Calculated properties

When BaEuV2O6 (space group P4/mmm) is calculated with DFT-PBEsol, the unit-cell volume (Z = 1) is 114.6 Å³.
When K2TlInSb2 (space group Cm, monoclinic) is calculated with DFT (r2SCAN), the unit cell volume (Z = 2) is 447.9 Å³.
When Hf3TaCu3Pb (space group I4/mmm, tetragonal) is calculated with DFT (r2SCAN), the unit cell volume (Z = 4) is 599.0 Å³.
When elpasolite Cs2NaLaBr6 (space group Fm-3m, cubic) is calculated with r2SCAN+rVV10, the cell volume V is 1507 Å³, the number of formula units Z is 4 and the volume per atom is 37.68 Å³.
We ran DFT-PBE on W2IrCo2B5 (space group Imm2, orthorhombic) and found that its volume of the conventional unit cell is 201.2 Å³ and its number of formula units Z is 2.
We ran DFT (r2SCAN) on ThS (space group Fm-3m, cubic) and found that its unit-cell volume (Z = 4) is 187.4 Å³ and its volume per atom is 23.43 Å³.
When CaBi2ZrO6 (space group R3, rhombohedral) is calculated with DFT (r2SCAN), the cell volume (hexagonal axes, Z = 3) is 452.8 Å³ and the volume per atom is 15.09 Å³.
We ran DFT (r2SCAN) on ZnHfTa2O8 (space group C2/c) and found that its unit cell volume is 554.4 Å³ and its number of atoms in the cell is 48.
We ran hybrid DFT (HSE06) on Co3Ir3Ni2Si4 (space group I-42m) and found that its unit cell volume is 311.7 Å³ and its number of formula units Z is 2.
When NS2O (space group P-1, triclinic) is calculated with r2SCAN+D3(BJ) (remark: doubtful), the volume of the unit cell (Z = 4) is 294.5 Å³ and the volume per atom is 18.41 Å³.
When InSi2VO8 (space group I-4m2, tetragonal) is calculated with DFT-PBEsol, the cell volume (24 atoms) is 243.6 Å³ and the volume per atom is 10.15 Å³.
We ran DFT-PBEsol on CdMnSe2 (space group C2/m, monoclinic) and found that its cell volume V is 165.9 Å³, its number of atoms in the cell is 8 and its volume per atom is 20.74 Å³.
We ran hybrid DFT (HSE06) on Al27As26N (space group P1, triclinic) and found that its conventional cell volume (Z = 1) is 1203 Å³ and its volume per atom is 22.27 Å³.
We ran DFT (r2SCAN) on SnTa4O11 (space group P2/c) and found that its conventional cell volume is 401.0 Å³ and its number of atoms in the cell is 32.
We ran DFT (r2SCAN) on HfTiMn2 (space group P4/mmm) and found that its cell volume V is 65.40 Å³ and its number of atoms in the cell is 4.
We ran DFT-PBEsol on SrAg4PSb (space group R3m, rhombohedral) and found that its cell volume V (hexagonal axes, 21 atoms) is 437.0 Å³ and its volume per atom is 20.81 Å³.
We ran PET-MAD-S 1.6 (machine-learned potential) on tetragonal AgInSe2 and found that its volume of the conventional unit cell is 447.9 Å³ and its number of atoms in the cell is 16.
We ran DFT (r2SCAN) on Ti6Nb2VZn3 (space group Cmmm) and found that its unit cell volume (Z = 2) is 385.3 Å³.
When Mo2O5 (space group Cccm, orthorhombic) is calculated with r2SCAN+U, the unit cell volume is 1117 Å³ and the number of atoms in the cell is 56.
We ran hybrid DFT (HSE06) on In2Se (space group C2/m, monoclinic) (remark: doubtful: this method may have relaxed the cell to another structure than the given one) and found that its unit cell volume (12 atoms) is 343.0 Å³ and its volume per atom is 28.59 Å³.
When CdZnAs4 (space group F222, orthorhombic) is calculated with r2SCAN+rVV10, the cell volume is 550.1 Å³ and the number of formula units Z is 4.
We ran DFT (r2SCAN) on Ca3Ga4Al2 (space group C2/m, monoclinic) and found that its cell volume is 397.7 Å³ and its number of formula units Z is 2.
We ran r2SCAN+U on Ba2NiPtO6 (space group Fm-3m, cubic) and found that its unit-cell volume (Z = 4) is 524.8 Å³ and its volume per atom is 13.12 Å³.
We ran hybrid DFT (HSE06) on Hf4SiC2S (space group P-6m2, hexagonal) and found that its unit cell volume is 121.2 Å³, its number of formula units Z is 1 and its volume per atom is 15.16 Å³.